Simulation summary

Q: What does GGA-PBEsol give for BaSb₂Sr₂ in P-3m1?
A: The softest optical mode frequency at q = 0 (negative if unstable) is 66.37 1/cm.

Q: What does HSE give for Ga₃La₂Sr in P4/mmm?
A: The softest optical mode frequency at q = 0 (negative if unstable) is 51.30 1/cm.

Task: estimate the r²SCAN result for Fe₃PbSb₂ in P-6m2.
Answer: softest optical mode frequency at q = 0 (negative if unstable) 68.49 1/cm

Task: estimate the PET-MAD-S 1.6 (machine-learned potential) result for BiPTi₂ in P6₃/mmc.
Answer: softest optical mode frequency at q = 0 (negative if unstable) 73.78 1/cm

Task: estimate the PET-OMAD-S (machine-learned potential) result for HfP₂Ru₂Zr in P-4m2.
Answer: softest optical mode frequency at q = 0 (negative if unstable) 28.90 1/cm

Q: What does GGA-PBEsol give for O₃SrZn₂ in Immm?
A: The softest optical mode frequency at q = 0 (negative if unstable) is 88.89 1/cm.

Q: What does r²SCAN give for CSn in P3m1 (+0.8% (0001) biaxial strain)?
A: The softest optical mode frequency at q = 0 (negative if unstable) is 37.93 1/cm.

Task: estimate the SG4 result for LaPdTe in P-6m2.
Answer: softest optical mode frequency at q = 0 (negative if unstable) 44.94 1/cm

Q: What does r²SCAN give for HfP₂V₃ in I4mm (-0.75% (110) biaxial strain)?
A: The softest optical mode frequency at q = 0 (negative if unstable) is 122.0 1/cm.

Q: What does PET-OMAD-S (machine-learned potential) give for ordered Nb₀.₅Ta₀.₅Al₃ in C2/m?
A: The softest optical mode frequency at q = 0 (negative if unstable) is 124.6 1/cm.

Q: What does N12 give for Cu₂HgS₄Ti in I-42m?
A: The softest optical mode frequency at q = 0 (negative if unstable) is 46.37 1/cm.

Task: estimate the r²SCAN result for AlF₆Rb₂ in P-3m1 (keeping the K₂AlF₆ lattice).
Answer: softest optical mode frequency at q = 0 (negative if unstable) 61.76 1/cm

Task: estimate the PET-OMat-S (machine-learned potential) result for CuAl2AsTe2 in I-4m2.
Answer: softest optical mode frequency at q = 0 (negative if unstable) 54.36 1/cm

Q: What does EAM (force field) give for MgTi₅ in P-6m2 (pressure: 10 GPa)?
A: The softest optical mode frequency at q = 0 (negative if unstable) is 63.38 1/cm.

Task: estimate the rVV10 result for MgO₃Sn in P2₁/m (keeping the MgGeO₃ lattice).
Answer: softest optical mode frequency at q = 0 (negative if unstable) 24.31 1/cm

Q: What does PET-OMAD-S (machine-learned potential) give for In₃Ni₂ in P-3m1 ((11-20)-plane biaxial strain: +2%, cell clamped out of plane)?
A: The softest optical mode frequency at q = 0 (negative if unstable) is 99.56 1/cm.